According to PBE0, rhombohedral KCoO₂ (R3̄m) has a theoretical band gap of 4.77 eV.
At the r2SCAN+rVV10 with HSE06 band edges level, a NbSb₂(101̄) contact to Zr₂N₂S(0001) (remark: this method failed a lab check: a barrier's change between two metals on one substrate) shows an electron barrier of 0.12 eV and a hole barrier of 1.31 eV.
According to PBEsol, Hf4TaW3Si4 (I-42m) (-2.25% biaxial strain in the (001) plane) has a volume of 16.2 Å³ per atom.
At the r²SCAN level, orthorhombic Ca₂La (Cmcm) shows a mean Bader charge (La) of -1.04 e.
According to r²SCAN, YBiO2S (P21/m) has a hydrostatic bulk modulus of 86.1 GPa.
According to r2SCAN+rVV10, trigonal CsCaIrCl₆ (P312) has an electron density of states mass of 10 m_e, an effective density of conduction states at 300 K of 8.3e+20 per cm³, a distance to the next conduction band of 0.01 eV, a hole mass of 10 m_e, a hole density of states mass of 16 m_e and an effective density of valence states at 300 K of 1.5e+21 per cm³.
According to r²SCAN, cubic VCr₂Fe (F4̄3m) has a mean spins with what they induce (V) of 1.77 μB and a mean spins with what they induce (Fe) of 2.65 μB.
At the HSE06 level, orthorhombic La₃SnS₆ (Cmc2₁) shows a theoretical band gap with spin-orbit coupling of 0.00 eV.
According to r2SCAN with HSE06 band edges, the AlN(0001)–ZrRu interface (remark: this method failed its lab check) has an electron barrier of 2.50 eV and a hole barrier of 3.10 eV.
According to r2SCAN+rVV10, orthorhombic BaSn₂Bi (Cmcm) has a permittivity at 633 nm (ε1) of 2.3 and a permittivity at 633 nm (ε2) of 22.
According to r2SCAN+rVV10, Au₂O₃(010) deposited on LiNbO₂(0001) has a work of separation of 2.05 J/m², a shortest distance across of 1.80 Å and an interface dipole of 4.75 eV.
At the r2SCAN+rVV10 level, Se₀.₅₈Ge₀.₃₇Sb₀.₀₅ glass (remark: a learned potential made the glass; this method failed its lab check; its conductivities tend to be low) shows a Allen-Feldman thermal conductivity at 300 K of 0.168 W/(m K) and a thermal diffusivity at 300 K of 0.121 mm²/s.
According to HSE06, a H interstitial in hexagonal Rb₂ThF₆ (P6̄2m) has a transition level above valence band (+1/-1) of 6.07 eV and a transition level below conduction band (+1/-1) of 2.66 eV.
At the r²SCAN level, orthorhombic Ag₂PbGeS₄ (Ama2) shows a vibrational free energy (50 K) of 29 meV/atom, a vibrational free energy (100 K) of 22 meV/atom, a vibrational free energy (298 K) of -41 meV/atom, a vibrational free energy (600 K) of -196 meV/atom and a vibrational free energy (1000 K) of -460 meV/atom.
According to r²SCAN, CaPt3B (P-6m2) has an interband ε2 (3 eV) of 11 and an interband ε2 (5 eV) of 6.0.
At the r2SCAN+rVV10 level, RbH(100) deposited on Cu₂ZnGeTe₄(001) shows a work of separation of 0.843 J/m², a shortest distance across of 1.61 Å and an interface dipole of -2.61 eV.
At the r²SCAN level, Sr4RhPd (C2/c) shows a formation energy of -0.29 eV per atom.
According to PBEsol, tetragonal Ti₃Cu₂ (I4/mmm) (P = 8 GPa) has a density of states within about 0.2 eV of the Fermi level of 0.986 states/eV per atom.
At the r²SCAN level, tetragonal TiVCu₄In₂ (P4/mmm) shows a field gradient Vzz (Ti) of -0.16 ×10²¹ V/m², a field gradient's asymmetry (Ti) of 0.66, a quadrupole coupling size (Ti) of 0.953 MHz, a highest NQR line (Ti) of 0.195 MHz, a field gradient Vzz (V) of 1.11 ×10²¹ V/m² and a field gradient's asymmetry (V) of 0.95.
At the r2SCAN+rVV10 level, tetragonal Rb₃Ge₂Cl₇ (I4/mmm) shows a volume of 29.6 Å³ per atom.
According to Boltzmann equation in r2SCAN, monoclinic Cu₂B₂Se₃S (C2) has a share of the lattice thermal conductivity that is tunnelling between modes at 300 K by the Boltzmann equation in r2SCAN of 2.00 %, a ratio of the best direction's lattice thermal conductivity to the worst's at 300 K by the Boltzmann equation in r2SCAN of 1.12, a lattice thermal conductivity in its worst direction at 300 K by the Boltzmann equation in r2SCAN of 6.75 W/(m K), a mean width of the phonons, as a share of their frequency, at 300 K by the Boltzmann equation in r2SCAN of 1.70 % and a mean lattice thermal conductivity in r2SCAN at 300 K of 7.03 W/(m K).
According to r2SCAN shifted to the HSE06 gap, monoclinic AgSc(SeO₄)₂ (C2/m) has a refractive index at long wavelengths of 1.77, an electronic permittivity of 3.14, a refractive index at 589 nm of 1.80, a birefringence at long wavelengths of 0.046, a birefringence at 589 nm of 0.050 and a Abbe number of 39.
At the r2SCAN+rVV10 with HSE06 band edges level, the CdSiAs₂(101)/TiO₂(110) (P4₂/mnm) interface shows a valence offset (film less substrate) of 2.62 eV and a conduction offset (film less substrate) of 0.70 eV.
At the r²SCAN level, monoclinic AcPaMoO₆ (Pc) shows an electrons per atom (filled shells, Ac 6d) of 1.1, a band centre from the valence band top (filled shells, Ac 6d) of -4.69 eV, an electrons per atom (filled shells, Ac 5f) of 0.4, a band centre from the valence band top (filled shells, Ac 5f) of -4.12 eV, an electrons per atom (filled shells, Pa 6d) of 1.5 and a band centre from the valence band top (filled shells, Pa 6d) of -5.21 eV.